DFT results

## MgAl$_{2}$Se$_{2}$S$_{2}$ in R$\bar{3}$m
r2SCAN+rVV10 results
Mg root mean square displacement (1D RMSD) at 298 K: 0.112 Å
Al root mean square displacement (1D RMSD) at 298 K: 0.098 Å
Se root mean square displacement (1D RMSD) at 298 K: 0.096 Å
S root mean square displacement (1D RMSD) at 298 K: 0.102 Å

## CaZnOS in Pnma
r²SCAN results
Ca root mean square displacement (1D RMSD) at 298 K: 0.091 Å
Zn root mean square displacement (1D RMSD) at 298 K: 0.093 Å
O root mean square displacement (1D RMSD) at 298 K: 0.089 Å
S root mean square displacement (1D RMSD) at 298 K: 0.088 Å

## rhombohedral Ba₄YMn₃O₁₂ in #166
r2SCAN+U results
Ba root mean square displacement (1D RMSD) at 298 K: 0.093 Å
Y root mean square displacement (1D RMSD) at 298 K: 0.067 Å
Mn root mean square displacement (1D RMSD) at 298 K: 0.067 Å
O root mean square displacement (1D RMSD) at 298 K: 0.096 Å

## Ru3IrO8 in Immm
r²SCAN results
Ru root mean square displacement (1D RMSD) at 298 K: 0.047 Å
Ir root mean square displacement (1D RMSD) at 298 K: 0.044 Å
O root mean square displacement (1D RMSD) at 298 K: 0.063 Å

## Pr$_{2}$MgNi$_{2}$ in P4/mbm
r²SCAN results
Pr root mean square displacement (1D RMSD) at 298 K: 0.099 Å
Mg root mean square displacement (1D RMSD) at 298 K: 0.117 Å
Ni root mean square displacement (1D RMSD) at 298 K: 0.125 Å

## SnSiP$_{3}$ in Pnma
r²SCAN results
Sn root mean square displacement (1D RMSD) at 298 K: 0.106 Å
Si root mean square displacement (1D RMSD) at 298 K: 0.088 Å
P root mean square displacement (1D RMSD) at 298 K: 0.091 Å

## KCuZrS3 in Cmcm
r²SCAN results
K root mean square displacement (1D RMSD) at 298 K: 0.146 Å
Cu root mean square displacement (1D RMSD) at 298 K: 0.112 Å
Zr root mean square displacement (1D RMSD) at 298 K: 0.093 Å
S root mean square displacement (1D RMSD) at 298 K: 0.091 Å

## RuS$_{2}$ in Pnnm
r²SCAN results
Ru root mean square displacement (1D RMSD) at 298 K: 0.049 Å
S root mean square displacement (1D RMSD) at 298 K: 0.057 Å

## HfTi2Ni4Sb4 in I-42m
r²SCAN results
Hf root mean square displacement (1D RMSD) at 298 K: 0.061 Å
Ti root mean square displacement (1D RMSD) at 298 K: 0.068 Å
Ni root mean square displacement (1D RMSD) at 298 K: 0.070 Å
Sb root mean square displacement (1D RMSD) at 298 K: 0.068 Å

## Li$_{2}$PtF$_{6}$ in P4$_{2}$/mnm
r²SCAN results
Li root mean square displacement (1D RMSD) at 298 K: 0.124 Å
Pt root mean square displacement (1D RMSD) at 298 K: 0.077 Å
F root mean square displacement (1D RMSD) at 298 K: 0.112 Å

## CsBa2SnS4Cl in I4/mcm
r2SCAN+rVV10 results
Cs root mean square displacement (1D RMSD) at 298 K: 0.132 Å
Ba root mean square displacement (1D RMSD) at 298 K: 0.108 Å
Sn root mean square displacement (1D RMSD) at 298 K: 0.096 Å
S root mean square displacement (1D RMSD) at 298 K: 0.122 Å
Cl root mean square displacement (1D RMSD) at 298 K: 0.127 Å

## Ba$_{4}$PdO$_{6}$ in R$\bar{3}$c
r²SCAN results
Ba root mean square displacement (1D RMSD) at 298 K: 0.090 Å
Pd root mean square displacement (1D RMSD) at 298 K: 0.066 Å
O root mean square displacement (1D RMSD) at 298 K: 0.093 Å